Ba₂BiTeO₆ [Fm3̄m]
functional: DFT (r2SCAN)
remark: metallic, and in good metals electrons carry most of the heat
B/G: 2.17
longitudinal speed of sound: 5.31 km/s
transverse sound velocity: 2.83 km/s
average acoustic velocity: 3.17 km/s
Debye temperature (ΘD): 372 K
minimum lattice thermal conductivity: 0.95 W/(m·K)

Y3Ge5 [P-62c]
functional: DFT (r2SCAN)
remark: metallic, and in good metals electrons carry most of the heat
B/G: 1.44
longitudinal speed of sound: 5.09 km/s
transverse sound velocity: 3.06 km/s
average acoustic velocity: 3.38 km/s
Debye temperature (ΘD): 362 K
minimum lattice thermal conductivity: 0.81 W/(m·K)